Task: estimate the r2SCAN result for vanadium cobalt nitride (V4Co2N) (No. 227).
Answer: formation energy -0.55 eV per atom

Task: estimate the r2SCAN+U+rVV10 result for Br1 Cl4 Ga1 Mn1 (No. 12).
Answer: formation energy -1.32 eV per atom

Q: What does r2SCAN give for N1 Nb2 O5 Y1 (No. 1)?
A: The formation energy is -2.90 eV per atom.

Task: estimate the r2SCAN+rVV10 result for Ag2 Mn1 S1 Se3 (No. 156).
Answer: formation energy -0.31 eV per atom

Task: estimate the r2SCAN result for potassium erbium thulium oxide (K3Er2TmO6) (No. 12).
Answer: formation energy -3.09 eV per atom

Q: What does r2SCAN+U give for Fe2P2O7·2H2O (P21/c)?
A: The formation energy is -1.84 eV per atom.

Task: estimate the r2SCAN result for scandium hafnium phosphide (Sc2HfP) (No. 63).
Answer: formation energy -0.84 eV per atom

Q: What does r2SCAN+D3(BJ) give for a nanosheet of P1 Te2 Ti2 (No. 166) (1 layer)?
A: The formation energy is -0.99 eV per atom.

Q: What does r2SCAN+rVV10 give for lead cerium iodide (PbCeI6) (No. 15)?
A: The formation energy is -1.07 eV per atom.

Q: What does r2SCAN give for the Fe-Cu-Al compound Fe3CuAl4 (No. 123)?
A: The formation energy is -0.20 eV per atom.

Task: estimate the revPBE+D3 result for Li2Pd3B (P4332).
Answer: formation energy -0.48 eV per atom

Task: estimate the r2SCAN result for the La-Ag-Al compound La3Ag2Al9 (No. 71).
Answer: formation energy -0.42 eV per atom